Calculated properties

crystal; symmetry; system; method; remark; result
MoLuO4Cl; P-1; CB electrons; r2SCAN with spin–orbit coupling; -; "peak relaxation-time-normalized power factor at 300 K 5.4 ×10¹⁰ W/(m K² s); peak relaxation-time-normalized power factor at 600 K 12 ×10¹⁰ W/(m K² s); peak relaxation-time-normalized power factor at 900 K 16 ×10¹⁰ W/(m K² s)"
GaReSi; P4/nmm; CB electrons; r2SCAN with spin–orbit coupling; The undoped crystal's own electrons and holes change the coefficient by 10 μV/K or more up to 10¹⁸ per cm³ at 300 K, up to 10¹⁹ at 600 K and up to 10²⁰ at 900 K, and the second set's often at heavier doping and lower temperature too. Those values hang on the gap, and on giving electrons and holes the same relaxation time. HSE06 gives these bands a gap of 0.63 eV; "peak relaxation-time-normalized power factor at 300 K 18 ×10¹⁰ W/(m K² s); peak relaxation-time-normalized power factor at 600 K 51 ×10¹⁰ W/(m K² s); peak relaxation-time-normalized power factor at 900 K 85 ×10¹⁰ W/(m K² s)"
thallium(I) fluoride (TlF); Pbcm; CB electrons; r2SCAN with spin–orbit coupling; -; "peak relaxation-time-normalized power factor at 300 K 11 ×10¹⁰ W/(m K² s); peak relaxation-time-normalized power factor at 600 K 30 ×10¹⁰ W/(m K² s); peak relaxation-time-normalized power factor at 900 K 53 ×10¹⁰ W/(m K² s)"
x-Ca2SiO4; P21/c; electrons; r2SCAN with spin–orbit coupling; -; "peak relaxation-time-normalized power factor at 300 K 3.0 ×10¹⁰ W/(m K² s); peak relaxation-time-normalized power factor at 600 K 8.2 ×10¹⁰ W/(m K² s); peak relaxation-time-normalized power factor at 900 K 15 ×10¹⁰ W/(m K² s)"
Cu2MgSiS4; I-42m; electrons; r2SCAN with spin–orbit coupling; -; (S²σ/τ)_max at T = 300 K subject to abs(S) ≥ 100 μV/K 2.1 ×10¹⁰ W/(m K² s)
CaSnO3; Pnma; holes; r2SCAN with spin–orbit coupling; -; "peak relaxation-time-normalized power factor at 300 K 14 ×10¹⁰ W/(m K² s); peak relaxation-time-normalized power factor at 600 K 22 ×10¹⁰ W/(m K² s); peak relaxation-time-normalized power factor at 900 K 23 ×10¹⁰ W/(m K² s)"
NpNa5O6; C2/m; p-type carriers; r2SCAN with spin–orbit coupling; "The undoped crystal's own electrons and holes change the coefficient by 10 μV/K or more up to 10¹⁹ per cm³ at 900 K, and the second set's often at heavier doping and lower temperature too. Those values hang on the gap, and on giving electrons and holes the same relaxation time. r2SCAN usually makes a gap too narrow. HSE06 gives these bands a gap of 2.94 eV; The holes are so heavy that they may hop rather than move in bands, which the calculation assumes"; "peak relaxation-time-normalized power factor at 300 K 7.8 ×10¹⁰ W/(m K² s); peak relaxation-time-normalized power factor at 600 K 6.7 ×10¹⁰ W/(m K² s); peak relaxation-time-normalized power factor at 900 K 5.9 ×10¹⁰ W/(m K² s)"
Ga8SbAs7; F-43m; holes; HSE06 with spin–orbit coupling; -; "(S²σ/τ)_max at T = 300 K subject to abs(S) ≥ 100 μV/K 4.9 ×10¹⁰ W/(m K² s); (S²σ/τ)_max at T = 600 K subject to abs(S) ≥ 100 μV/K 19 ×10¹⁰ W/(m K² s); (S²σ/τ)_max at T = 900 K subject to abs(S) ≥ 100 μV/K 41 ×10¹⁰ W/(m K² s)"
InCuTeS; Cc; CB electrons; r2SCAN with spin–orbit coupling; The undoped crystal's own electrons and holes change the coefficient by 10 μV/K or more up to 10¹⁸ per cm³ at 600 K and up to 10¹⁸ at 900 K, and the second set's often at heavier doping and lower temperature too. Those values hang on the gap, and on giving electrons and holes the same relaxation time. r2SCAN usually makes a gap too narrow. HSE06 gives these bands a gap of 1.00 eV; "(S²σ/τ)_max at T = 300 K subject to abs(S) ≥ 100 μV/K 1.1 ×10¹⁰ W/(m K² s); (S²σ/τ)_max at T = 600 K subject to abs(S) ≥ 100 μV/K 3.0 ×10¹⁰ W/(m K² s)"
HfOSe; P2_13; p-type carriers; r2SCAN with spin–orbit coupling; -; "peak relaxation-time-normalized power factor at 300 K 6.4 ×10¹⁰ W/(m K² s); peak relaxation-time-normalized power factor at 600 K 17 ×10¹⁰ W/(m K² s); peak relaxation-time-normalized power factor at 900 K 28 ×10¹⁰ W/(m K² s)"
In3TlS5; C2/m; CB electrons; HSE06 with spin–orbit coupling; -; "peak relaxation-time-normalized power factor at 300 K 8.4 ×10¹⁰ W/(m K² s); peak relaxation-time-normalized power factor at 600 K 19 ×10¹⁰ W/(m K² s); peak relaxation-time-normalized power factor at 900 K 26 ×10¹⁰ W/(m K² s)"
spinel magnesium scandium selenide; Fd-3m; p-type carriers; r2SCAN with spin–orbit coupling; -; "peak relaxation-time-normalized power factor at 300 K 6.5 ×10¹⁰ W/(m K² s); peak relaxation-time-normalized power factor at 600 K 17 ×10¹⁰ W/(m K² s); peak relaxation-time-normalized power factor at 900 K 30 ×10¹⁰ W/(m K² s)"
KBe2(BO3)F2; R-3c; electrons; r2SCAN with spin–orbit coupling; -; (S²σ/τ)_max at T = 600 K subject to abs(S) ≥ 100 μV/K 9.6 ×10¹⁰ W/(m K² s)
C8H8CaO8; P-1; p-type carriers; HSE06 with spin–orbit coupling; The holes are so heavy that they may hop rather than move in bands, which the calculation assumes; "peak relaxation-time-normalized power factor at 300 K 0.32 ×10¹⁰ W/(m K² s); peak relaxation-time-normalized power factor at 600 K 0.22 ×10¹⁰ W/(m K² s); peak relaxation-time-normalized power factor at 900 K 0.20 ×10¹⁰ W/(m K² s)"
beta-Ga2Se3; Cc; electrons; HSE06 with spin–orbit coupling; -; "(S²σ/τ)_max at T = 300 K subject to abs(S) ≥ 100 μV/K 1.7 ×10¹⁰ W/(m K² s); (S²σ/τ)_max at T = 600 K subject to abs(S) ≥ 100 μV/K 16 ×10¹⁰ W/(m K² s)"
C10H16Li4N2O10; P-1; CB electrons; r2SCAN with spin–orbit coupling; The electrons are so heavy that they may hop rather than move in bands, which the calculation assumes; "peak relaxation-time-normalized power factor at 300 K 6.9 ×10¹⁰ W/(m K² s); peak relaxation-time-normalized power factor at 600 K 5.6 ×10¹⁰ W/(m K² s); peak relaxation-time-normalized power factor at 900 K 4.8 ×10¹⁰ W/(m K² s)"